Computed values

We ran r²SCAN on Tm2Ni2In (No. 65) and found that its volume of the unit cell (10 atoms) is 193.3 Å³.
We ran PET-MAD-S 1.6 (machine-learned potential) on AgInSe2 (No. 160) and found that its volume of the unit cell (hexagonal axes) is 338.3 Å³ and its number of atoms in the cell is 12.